DFT results

CoSb3(PO4)6 in P1 by r2SCAN+U => effective density of states in the valence band at 300 K 5.1e+20 cm^-3, energy separation to the next valence band of the same spin 0.05 eV, splitting between the highest spin-up and highest spin-down valence states 0.10 eV
Tl2Tm2PaS6 in C2/m by r2SCAN+rVV10 => effective density of states in the valence band at 300 K 1e+21 cm^-3, energy separation to the next valence band of the same spin 1.63 eV, splitting between the highest spin-up and highest spin-down valence states 1.58 eV
MgZnV2O6 in Cm by r2SCAN+U => effective density of states in the valence band at 300 K 3.4e+20 cm^-3, energy separation to the next valence band of the same spin 0.08 eV, splitting between the highest spin-up and highest spin-down valence states 1.56 eV